First-principles data

Ag5BiF8 (C2/m) / hybrid DFT (HSE06) / computed electronic band gap: 3.3 eV
Ga2HgRhSr (P4/mmm, #123) / WC / computed electronic band gap: 0.0 eV
ordered MgTe0.5S0.5 (I-42d, #122) / hybrid DFT (HSE06) / computed electronic band gap: 3.4 eV
Hg8S6SeTe (Pm, #6) / hybrid DFT (HSE06) / computed electronic band gap: 0.2 eV
Be2Cl8KSc (R-3, #148) / r²SCAN+rVV10 / computed electronic band gap: 3.2 eV
Al2Ga4InSb7 (R3m, #160) / hybrid DFT (HSE06) / computed electronic band gap: 0.6 eV
Pb2PuRb3S6 (C2/m, #12) / r²SCAN+rVV10 / computed electronic band gap: 0.3 eV
AlSiTe3 (C2/m, #12), in the InSiTe3 lattice / GW (G0W0@r²SCAN) / computed electronic band gap: 1.9 eV
CaZn2In (Fm-3m) / HISS+SOC / computed electronic band gap: 0.0 eV
B2NaO6RaSc (R-3, #148) / hybrid DFT (HSE06) / computed electronic band gap: 5.3 eV
Bi2InS4Cl (C2/m) / hybrid DFT (HSE06) / computed electronic band gap: 2.3 eV
Cl6Ga2InY (R3, #146) / hybrid DFT (HSE06) / computed electronic band gap: 3.8 eV